DFT results

DFT-r2SCAN predicts that monoclinic Ba₃Sr₂SnS₆ (C2) has a unit-cell volume (24 atoms) of 723.6 Å³ and a volume per atom of 30.15 Å³.
DFT-r2SCAN gives cubic Ba₄PuNb₃O₁₂ (Im3̄m) a conventional cell volume of 592.4 Å³ and a number of atoms in the cell of 40.
DFT-r2SCAN gives monoclinic Na₄Ti₅O₁₂ (Cm) a conventional cell volume (42 atoms) of 484.7 Å³.
rev-vdW-DF2 gives Ge2ScGaSe5 (P3m1) a unit cell volume (Z = 1) of 204.9 Å³ and a volume per atom of 22.77 Å³.
DFT-PBE predicts that SnSi4C5 (P3m1) has a cell volume V (10 atoms) of 116.0 Å³.
PET-OMat-S (machine-learned potential) predicts that tetragonal LaRhP (I4₁md) has a cell volume of 248.7 Å³ and a number of atoms in the cell of 12.
PET-MAD-S 1.6 (machine-learned potential) gives trigonal Cd₅ZnS₂Te₄ (P3m1) a unit cell volume of 367.2 Å³ and a number of atoms in the cell of 12.
DFT-PBEsol gives hexagonal Ta₂SiC (P6₃/mmc) a conventional cell volume of 108.1 Å³ and a number of formula units Z of 2.
r²SCAN+rVV10 predicts that orthorhombic La₅Au₂As (Pbam) has a unit-cell volume (16 atoms) of 486.6 Å³.
DFT-r2SCAN gives hexagonal Sc₂AsS (P6₃/mmc) a volume of the unit cell (8 atoms) of 155.2 Å³.
DFT-r2SCAN gives Mn6Fe3NiGa2 (I-4m2) a conventional cell volume (24 atoms) of 305.3 Å³.
r²SCAN+D3(BJ) predicts that alpha-TeO₂ has a unit cell volume of 176.1 Å³ and a number of atoms in the cell of 12.